DFT results

At the r2SCAN level, the calcium platinum iridium oxide Ca₂PtIrO₆ in C2/m, No. 12 shows a cell volume of 227.2 Å³ and a number of formula units Z of 2.

At the r²SCAN+rVV10 level, Ta₂SbO₆F in Imma, No. 74 shows a unit cell volume of 561.2 Å³, a number of atoms in the cell of 40 and a volume per atom of 14.03 Å³.

At the GFN1-xTB (tight binding) level, Ge₃Si₇ in Imm2, No. 44 shows a cell volume V of 454.0 Å³, a number of formula units Z of 2 and a volume per atom of 22.70 Å³.

According to r2SCAN, Pa2Pd2Sn in P4/mbm has a conventional cell volume (Z = 2) of 220.7 Å³.

According to PBEsol, the tantalum tungsten silicide Ta₂W₃Si₁₀ in C2/m, No. 12 has a unit-cell volume of 413.4 Å³ and a number of formula units Z of 2.

At the HSE06+D3(BJ) level, ordered Sb₂Te₀.₅Se₂.₅ in Cm, No. 8 shows a volume of the conventional unit cell of 526.3 Å³ and a number of atoms in the cell of 20.

At the r2SCAN level, the copper cadmium tin sulfide Cu₂CdSnS₄ in Fmm2, No. 42 shows a unit cell volume (32 atoms) of 678.7 Å³.

According to r2SCAN, the Fe-Ni compound FeNi₄ in I4/m, No. 87 has a cell volume of 107.8 Å³, a number of formula units Z of 2 and a volume per atom of 10.78 Å³.

At the r2SCAN level, Cs4Au3Tl in Pmm2 shows a volume of the unit cell (Z = 1) of 347.1 Å³ and a volume per atom of 43.39 Å³.

According to PBEsol, B3 AlP has a unit cell volume (8 atoms) of 163.8 Å³.

At the r2SCAN level, Cr₄AlGeC₂ in P6̄m2, No. 187 shows a cell volume of 90.80 Å³ and a number of atoms in the cell of 8.

At the r2SCAN level, Pr2Pt4P3 in I-4m2 shows a volume of the conventional unit cell of 333.7 Å³ and a number of atoms in the cell of 18.

At the r²SCANh level, the thallium yttrium fluoride TlY₃F₁₀ in Fm3̄m, No. 225 shows a unit cell volume (112 atoms) of 1555 Å³ and a volume per atom of 13.88 Å³.

At the LDA level, the calcium aluminum tungsten oxide Ca₄Al₆WO₁₆ in I4̄3m, No. 217 shows a cell volume of 794.9 Å³, a number of formula units Z of 2 and a volume per atom of 14.72 Å³.

According to r2SCAN, the Tm-Cd compound TmCd₃ in Pm3̄m, No. 221 has a unit cell volume of 96.06 Å³ and a number of formula units Z of 1.

According to r²SCAN+rVV10, Ti3Ir2NiGa3 in P-62m has a unit cell volume of 130.2 Å³ and a number of formula units Z of 1.